Q: What does r2SCAN meta-GGA give for Bi$_2$InSe$_4$Cl (space group C2/m, no. 12) (remark: doubtful: it relaxed to a cell whose proportions differ from the given one's by over 8%)?
A: The static dielectric constant ε$_0$ is 41.

Q: What does r2SCAN meta-GGA give for ordered Mg$_{0.25}$Cd$_{0.25}$Zn$_{0.5}$S (space group I$\bar{4}$2m, no. 121) (remark: signs depend on the cell's orientation)?
A: The clamped-ion electro-optic coefficient r$_{63}$ is -1.27 pm/V and the clamped-ion electro-optic coefficient r$_{41}$ is -1.27 pm/V.

Q: What does HSE06 hybrid DFT give for Mg$_2$PbZnTe$_4$ (space group Pm, no. 6) (ε_[100] = +1.5%, uniaxial)?
A: The calculated E$_g$ is 1.2 eV.

Task: estimate the r2SCAN meta-GGA result for Hf$_3$Cu$_4$Si$_2$ (space group P$\bar{6}$2m, no. 189).
Answer: ω$_{max}$ 389 cm⁻¹, average phonon wavenumber 193 cm⁻¹, Debye temperature Θ$_D$ based on the mean phonon frequency ⟨ω⟩ 370 K, maximum phonon gap 87 cm⁻¹, ZPE 35.9 meV atom⁻¹ and constant-volume specific heat capacity at 298 K 0.244 J/g·K

Task: estimate the r2SCAN meta-GGA result for MgSc$_2$Au (space group Fm$\bar{3}$m, no. 225).
Answer: E$_f$ -0.5 eV atom⁻¹

Task: estimate the r2SCAN meta-GGA result for Ca3In2 (space group P42/mnm).
Answer: magnetic moment per atom 0.1 μB per atom

Task: estimate the r2SCAN+rVV10 with HSE06 band edges result for CuBS$_2$ (101) with a Gd$_2$O$_3$ (110) overlayer (remark: 4f levels left out).
Answer: valence band discontinuity ΔE$_v$ (positive if higher in Gd$_2$O$_3$) -1.72 eV and conduction band discontinuity ΔE$_c$ (positive if higher in Gd$_2$O$_3$) 0.93 eV

Q: What does GGA-PBEsol give for SrCu$_2$In$_2$ (space group I4/mmm, no. 139) (remark: without LO-TO splitting)?
A: The highest optical phonon frequency at Γ is 189 cm⁻¹.

Task: estimate the r2SCAN+U+rVV10 result for AgCoI$_4$ (space group I$\bar{4}$, no. 82).
Answer: E$_f$ -0.1 eV atom⁻¹

Task: estimate the r2SCAN meta-GGA result for Gd$_3$AgSiS$_7$ (space group P6$_3$, no. 173).
Answer: main component V$_{zz}$ of the EFG tensor at Ag 16.8 ×10²¹ V/m², silver electric field gradient (EFG) asymmetry parameter 0.00, main component V$_{zz}$ of the EFG tensor at Gd -9.66 ×10²¹ V/m², gadolinium electric field gradient (EFG) asymmetry parameter 0.61, absolute value of the nuclear quadrupole coupling constant of gadolinium 297 MHz and highest NQR transition frequency for Gd 157 MHz

Task: estimate the r2SCAN+rVV10 result for RbAgScBr$_5$ (space group C2/c, no. 15).
Answer: main component V$_{zz}$ of the EFG tensor at Sc 1.61 ×10²¹ V/m², scandium electric field gradient (EFG) asymmetry parameter 0.85, absolute value of the nuclear quadrupole coupling constant of scandium 8.58 MHz and highest NQR transition frequency for Sc 1.70 MHz

Q: What does r2SCAN meta-GGA give for CaPtSb (space group P-6m2)?
A: The average volume per atom is 24 A^3/atom.